## ZnP [Pbca]
hybrid DFT (HSE06) results
calculated VBM–CBM gap: 1.42 eV

## Ti3V2Ge3 (10-10) surface [P63/mcm]
DFT (r2SCAN) results
surface energy per unit area: 2.06 J/m2

## Gd11Y5O24 (1 1 0) surface [C2], top layer GdO2, then O, 2 Y, O, GdO2 and GdO3, from the bulk band edges
hybrid DFT (HSE06) results
conduction band minimum below the vacuum level: 0.55 eV

## Ca2InS4 [P-1]
DFT (r2SCAN) results
elastic tensor component C24: 4.6 GPa
elastic tensor component C25: -0.1 GPa
elastic tensor component C26: -1.0 GPa
elastic tensor component C34: -0.2 GPa
elastic tensor component C35: -0.4 GPa
elastic tensor component C36: -0.7 GPa

## Ba5Hf4O13 [I4/mmm], [001] axis strained uniaxially by -1%
CHGNet 0.3.0 (machine-learned potential) results
elastic strain energy: 0.874 meV atom⁻¹
applied uniaxial stress (σ > 0 for tension): -1.792 GPa

## MgCuP [F-43m]
r²SCAN+D4 results
remark: doubtful
conduction-band effective mass: 0.44 mₑ

## stibioclaudetite (SbAsO3) [P21/c], Se on As's site, in the growth that favours it most
r²SCAN+rVV10 with HSE06 band edges results
midgap formation energy: 2.29 eV

## Ca2Zn5Si3 [P-4m2]
DFT (r2SCAN) results
ħω_p: 5.04 eV
rms electron group velocity at EF: 7.45 ×10⁵ m/s
ρ0λ product: 15.9 ×10⁻¹⁶ Ω m²
min. plasma freq.: 2.31 eV
maximum Drude plasma frequency: 5.96 eV
product of bulk resistivity and mean free path (ρ0λ) along the optimal axis: 11.8 ×10⁻¹⁶ Ω m²

## KSeO4 [P-1]
MACE-MPA-0 (machine-learned potential) results
remark: without LO-TO splitting
ω_max(Γ): 839 cm⁻¹

## CoB [I41/amd]
DFT (r2SCAN) results
calculated VBM–CBM gap: 0.00 eV
expt.: CoB (Pnma): band gap 0 eV (a metal, no gap)

## amorphous Ni63W20B17
DFT (r2SCAN) results
remark: a learned potential made the glass
specific heat capacity in the harmonic approximation at 500 K: 0.313 J/g·K
specific heat capacity in the harmonic approximation at 600 K: 0.318 J/g·K

## TaPtSe3Te [Cm], (100) plane strained biaxially by +2%
MS-B86bl results
N(E) within ~0.2 eV of EF: 0.533 states/eV per atom

## CsRbGeSe2S [C2/m]
r²SCAN+rVV10 shifted to the HSE06 gap results
direct absorption onset at α = 1 μm⁻¹: 3.25 eV
calculated absorption onset relative to the band gap: 0.30 eV
direct absorption onset at α = 10 μm⁻¹: 3.78 eV
α_dir(589 nm): 0.00 per μm
theoretical maximum power conversion efficiency of a 0.5 μm thick solar cell from direct absorption: 2.3 %

## SrMg3GeN4 [I41/a]
r²SCAN shifted to the HSE06 gap results
ordinary-ray index of refraction at a wavelength of 589 nm: 2.26
refractive index nc at 589 nm: 2.21

## MnSnO(PO4) [P-1]
r²SCAN+U results
molecular-field ordering temperature: 19 K
Weiss temperature: -18 K
energy width of the spin-wave spectrum: 2.5 meV
maximum spin wave speed c_max: 1.2 km/s

## Heusler Ni2TiAl (1 1 0) surface, top layer Ni2TiAl, then Ni2TiAl
DFT (r2SCAN) results
surface relaxation Δz of the outer Ni atoms (relative to the slab center, outward positive): -0.15 Å
surface relaxation Δz of the outer Ti atoms (relative to the slab center, outward positive): 0.05 Å
surface relaxation Δz of the outer Al atoms (relative to the slab center, outward positive): 0.01 Å

## Fe3B [Cmcm]
DFT (r2SCAN) results
Im ε_inter at ħω = 0.5 eV: 66
Im ε_inter at ħω = 0.75 eV: 40
Im ε_inter at ħω = 1 eV: 31
Im ε_inter at ħω = 1.25 eV: 27
Im ε_inter at ħω = 1.5 eV: 24
Im ε_inter at ħω = 2 eV: 21

## CH2N4O [P41212]
r²SCAN+rVV10 results
shortest H–N bond length: 1.04 Å
shortest C–O bond length: 1.25 Å
nearest-neighbour N–N distance: 1.27 Å

## LuRh [Pm-3m]
DFT (r2SCAN) results
R at λ = 450 nm: 23 %
R at λ = 550 nm: 54 %
R at λ = 633 nm: 58 %
R at λ = 650 nm: 60 %

## BaCu13 [Fm-3c]
DFT (r2SCAN) results
average on-site IFC (Ba): 81 N/m
average on-site IFC (Cu): 105 N/m

## Pd5B2 [C2/c]
DFT (r2SCAN) results
elastic tensor component C11: 263 GPa
elastic tensor component C12: 166 GPa
elastic tensor component C13: 132 GPa
elastic tensor component C22: 274 GPa
elastic tensor component C23: 177 GPa
elastic tensor component C33: 307 GPa

## ordered AgInSe1.5S0.5 [C2]
HSE06 with spin-orbit coupling results
minimum direct gap minus fundamental gap from HSE06 with spin-orbit coupling: 0.00 eV
spin–orbit lowering of the HSE06 gap Eg: 0.04 eV

## ordered Ba1.5Ca0.5Ge [Ibam]
r²SCAN shifted to the HSE06 gap results
a-axis refractive index at 589 nm: 4.46
n (E ∥ b, λ = 589 nm): 4.43
refractive index nc at 589 nm: 4.04

## AcI3 [P63/m]
r²SCAN with spin–orbit coupling results
magnitude of the valence-band spin splitting: 0.00 meV
spin-splitting coefficient αVB: 0.00 eV Å
spin splitting of the conduction band: 0.00 meV
conduction-band spin-splitting constant α: 0.00 eV Å

## Mn4GaZn [Cmmm]
optB88-vdW results
N(E) within ~0.2 eV of EF: 0.932 states/eV per atom

## AgCd2InS4 [I-42m], electrons
HSE06 with spin–orbit coupling results
(PF/τ)_max (300 K): 1.6 ×10¹⁰ W/(m K² s)
(PF/τ)_max (600 K): 4.5 ×10¹⁰ W/(m K² s)
(PF/τ)_max (900 K): 8.1 ×10¹⁰ W/(m K² s)

## BaSr5O6 [C2/m]
DFT (r2SCAN) results
ΔE_hull: 16 meV atom⁻¹
cohesive energy: 5.26 eV atom⁻¹
mass per unit volume: 5.20 g/cm³

## glassy Ge21S65Te14
r²SCAN+rVV10 results
remark: a learned potential made the glass
optical dielectric constant: 5.55
static dielectric constant (electronic + ionic): 8.27

## SrP3 [C2/m], O_P, 8j, frac. coords. 0.15 0.25 0.99
hybrid DFT (HSE06) results
trap level Et − Ev (+1/0): 0.13 eV
donor ionization energy (+1/0): 0.83 eV
acceptor ionization energy (0/-1): 0.31 eV
trap depth Ec − Et (0/-1): 0.65 eV

## La2Zn17 [R-3m]
DFT (r2SCAN) results
bulk modulus B: 88 GPa

## MgAg2In [P63/mmc]
DFT (r2SCAN) results
nearest-neighbour Ag–Ag distance: 2.75 Å
shortest Mg–Ag bond length: 2.78 Å
shortest Ag–In bond length: 2.81 Å

## ordered MgI0.5Cl1.5 [P-3m1]
r²SCAN+rVV10 results
hole effective mass mh* in the (001) plane: 1.6 mₑ
hole effective mass along c: 25 mₑ